Calculations on Ba2AlTaO6 in P6_3/mmc with DFT-r2SCAN yield a cell volume (Z = 4) of 523.2 Å³.
Calculations on TlSn2Cl5 in I4/mcm with r²SCAN+rVV10 yield a cell volume of 868.5 Å³ and a number of atoms in the cell of 32.
Calculations on K2Ag4Se3 in C2/m with DFT-r2SCAN yield a cell volume (Z = 4) of 903.2 Å³ and a volume per atom of 25.09 Å³.
Calculations on Ag5PdSn2 in I4/mmm with DFT-r2SCAN yield a cell volume (Z = 2) of 292.3 Å³.
With r²SCAN+D3, we obtain for cementite (Fe3C) a cell volume of 152.0 Å³ and a number of atoms in the cell of 16.
Calculations on B2 VFe with DFT-PBEsol yield a cell volume of 22.86 Å³ and a number of atoms in the cell of 2.
With SevenNet-0 (machine-learned potential), we obtain for SrGeTeSe6 in P312 a cell volume of 268.1 Å³ and a number of formula units Z of 1.
Calculations on RuCo3Si4 in R3 with MACE-MPA-0 (machine-learned potential) yield a cell volume (hexagonal axes) of 274.1 Å³ and a number of formula units Z of 3.
Calculations on PbSi3C2Ge2 in P-4m2 with GFN1-xTB (tight binding) yield a cell volume (8 atoms) of 137.8 Å³.
With DFT-r2SCAN, we obtain for cubic ScF3 a cell volume of 66.01 Å³, a number of formula units Z of 1 and a volume per atom of 16.50 Å³.
With DFT-PBEsol, we obtain for Cs4RbAuO2Te in P4/mmm a cell volume of 330.8 Å³ and a number of formula units Z of 1.
With DFT-r2SCAN, we obtain for PoGa2S4 in I4/m a cell volume of 348.4 Å³ and a number of atoms in the cell of 14.
Calculations on Ti5MoCo4 in P4/mmm with SevenNet-0 (machine-learned potential) yield a cell volume (Z = 1) of 137.3 Å³.
Calculations on RbTaF3 in Pm-3m with PET-OMAD-S (machine-learned potential) yield a cell volume (5 atoms) of 77.78 Å³ and a volume per atom of 15.56 Å³.
With r²SCAN+U, we obtain for La2NiO3F2 in Cccm a cell volume of 425.6 Å³ and a number of formula units Z of 4.
Calculations on InN in P42/mnm with r²SCAN+rVV10 yield a cell volume of 129.3 Å³, a number of atoms in the cell of 8 and a volume per atom of 16.16 Å³.
Calculations on HfZrO4 in Pmmn with PBE+U yield a cell volume (12 atoms) of 137.8 Å³.
Calculations on CdSe in P3121 with DFT-PBEsol (remark: doubtful) yield a cell volume of 150.0 Å³, a number of formula units Z of 3 and a volume per atom of 25.00 Å³.
With MACE-MPA-0 (machine-learned potential), we obtain for Cu2SbTe in P-6m2 a cell volume of 82.26 Å³ and a number of atoms in the cell of 4.
With r²SCAN+D3(BJ)+SOC, we obtain for CuAl7 in Cmmm a cell volume (Z = 2) of 240.9 Å³.
Calculations on Ba2HfZrO6 in P4/mmm with SevenNet-l3i5+D3(BJ) (machine-learned potential) yield a cell volume (10 atoms) of 148.9 Å³.
With DFT-r2SCAN, we obtain for SrNb2CN2 in P6_3/mmc a cell volume (12 atoms) of 150.4 Å³.
With DFT-r2SCAN, we obtain for Ti3GeO in Cmcm a cell volume of 266.2 Å³, a number of atoms in the cell of 20 and a volume per atom of 13.31 Å³.
With DFT-r2SCAN, we obtain for Ti2IrNiSi2 in P2_1/m a cell volume of 164.7 Å³ and a number of formula units Z of 2.
With DFT-HSE06, we obtain for Ba2SrTi2O7 in Cmmm a cell volume of 656.8 Å³, a number of formula units Z of 4 and a volume per atom of 13.68 Å³.
Calculations on Mo2GaC MAX phase with DFT-HSE06 yield a cell volume of 104.4 Å³ and a number of formula units Z of 2.
Calculations on Ti5W in Cmmm with HISS yield a cell volume (Z = 2) of 203.0 Å³ and a volume per atom of 16.92 Å³.
With PET-OMat-S (machine-learned potential), we obtain for MnFe4Al3 in P4/mmm a cell volume (Z = 1) of 92.66 Å³.
Calculations on zinc-blende SiGe with DFT-PBE yield a cell volume of 176.1 Å³ and a number of formula units Z of 4.
Calculations on GeGa2Te4 in R3m with DFT (LDA) yield a cell volume (hexagonal axes) of 541.9 Å³ and a number of formula units Z of 3.
With DFT-r2SCAN, we obtain for BeCa2O3 in Imm2 a cell volume of 138.1 Å³, a number of formula units Z of 2 and a volume per atom of 11.51 Å³.
Calculations on Ca2Ir2AlSi in P4mm with revTPSS yield a cell volume (Z = 1) of 123.3 Å³.